First-principles data

Compound & Space group & Case & Functional & Result \\
\hline
C10H10FN2O2V & C2/c, No. 15 & - & r²SCAN + SOC & valence spin splitting 0.00 meV; valence spin splitting coefficient α 0.00 eV Å; conduction spin splitting 0.00 meV; conduction spin splitting coefficient α 0.00 eV Å \\
YTiF7 & P2_1/c, No. 14 & - & DFT-r2SCAN & elastic constant (C46) -21.4 GPa \\
CrTa2Se6 & C2/m & (20-1) surface, ending in 3 Se over CrTa2 & r²SCAN+rVV10 & cleavage energy 21.4 meV/Å²; tensile surface stress averaged over directions 0.0 N/m \\
LaVO4 & P21/c & - & DFT-r2SCAN & hole Frohlich coupling 5.32; hole polaron binding 299 meV; mean longitudinal polar phonon 52 meV \\
I4/mmm In(101) on P63/mmc Ru2B3(10-10) & - & - & r²SCAN+rVV10 & work of separation 2.31 J/m²; shortest distance across 2.44 Å; contact potential -1.11 eV \\
CCl3F3Si & C2/m, No. 12 & at a pressure of 2 GPa & BEEF-vdW & electron effective mass 2.10 electron masses \\
Cm AlGa3N4(010) [wurtzite (11-20)] on Cm InGa3N4(010) [wurtzite (11-20)] & - & - & r²SCAN+rVV10 with HSE06 band edges & valence offset (film less substrate) -0.487 eV; conduction offset (film less substrate) 1.06 eV \\
TiMnPt14 & P4/mmm & - & DFT-r2SCAN & largest spin moment within a sphere 4.03 μB \\
Sc5MgNi4 & P4/mmm & - & DFT-r2SCAN & field gradient Vzz (Mg) -0.76 ×10²¹ V/m²; field gradient's asymmetry (Mg) 0.00; quadrupole coupling size (Mg) 3.67 MHz; highest NQR line (Mg) 1.10 MHz \\
Mg8InGa5 & I-4 & - & DFT-r2SCAN & resistivity times mean free path along worst axis 16.9 ×10⁻¹⁶ Ω m² \\
perovskite-type DyRh3B & - & - & DFT-r2SCAN & field gradient Vzz (Dy) 0.00 ×10²¹ V/m²; field gradient Vzz (Rh) -3.89 ×10²¹ V/m²; field gradient's asymmetry (Rh) 0.00; field gradient Vzz (B) 0.00 ×10²¹ V/m² \\
Ca2PdSi3 & P6/mmm, No. 191 & - & DFT-r2SCAN & unscreened plasma energy of free electrons 3.33 eV; least unscreened plasma energy over polarisations 3.00 eV; lowest plasmon 1.30 eV; width of clear window above plasmon 0.00 eV; sunlight absorbed by an opaque piece 55 %; daylight through a 10 nm film 33 % \\